First-principles data

| Compound | Space group | Case | Theory | Remark | Result |
|---|---|---|---|---|---|
| GeSi2O6 | C2/c | Al on Ge's site | r2SCAN with HSE06 band edges | further charges may be stable | ZPL (e⁻ capture at q = 0) 4.13 eV; relaxation energy for electron capture in charge state 0 1.50 eV; average vibrational quantum for electron capture by a centre of charge 0 84 meV; Huang–Rhys factor (lower bound) for electron capture in the 0 charge state 17.9; classical activation energy for non-radiative electron capture by a centre of charge 0 1.15 eV; photoluminescence peak energy for radiative recombination of a conduction-band electron with the defect in charge state 0 2.63 eV |
| ordered SrTe0.5S0.5 | R-3m | - | r2SCAN+SOC | - | intrinsic carrier concentration at 900 K 1e+15 per cm³ |
| CuPtRhS4 | Imma | - | r2SCAN+SOC | The undoped crystal's own electrons and holes change the coefficient by 10 μV/K or more up to 10¹⁹ per cm³ at 600 K and up to 10²⁰ at 900 K, and the second set's often at heavier doping and lower temperature too. Those values, of which some even have their sign reversed, hang on the gap, and on giving electrons and holes the same relaxation time. r2SCAN usually makes a gap too narrow. HSE06 gives these bands a gap of 1.32 eV | a-axis electrical conductivity per relaxation time σ/τ of the undoped material at 600 K 0.043 ×10¹⁸ per Ω m s; a-axis electrical conductivity per relaxation time σ/τ of the undoped material at 900 K 0.62 ×10¹⁸ per Ω m s; σbb/τ at zero doping and T = 600 K 0.039 ×10¹⁸ per Ω m s; σbb/τ at zero doping and T = 900 K 0.59 ×10¹⁸ per Ω m s; σc/τ (undoped, 600 K) 0.033 ×10¹⁸ per Ω m s; σc/τ (undoped, 900 K) 0.50 ×10¹⁸ per Ω m s |
| ScZnGa2 | P4/mmm | - | r²SCAN | - | imaginary part of the interband dielectric function at 3 eV 14; imaginary part of the interband dielectric function at 5 eV 11 |
| HfZr3STe7 | P3m1 | - | rVV10 | - | mean density of states in a window of roughly ±0.4 eV centred on EF 0.319 states/eV per atom |
| Fe2GaO4 | P41 | - | r2SCAN+U | - | calculated density 5.48 g/cm3; energy above the lowest-energy combination of other phases 9 meV per atom |
| Y3InO6 | R-3 | - | r2SCAN+rVV10 | - | rigidity modulus 61 GPa; Young modulus 162 GPa |
| LaNiCu2Zn | Imm2 | - | r²SCAN | - | bulk modulus K 94 GPa |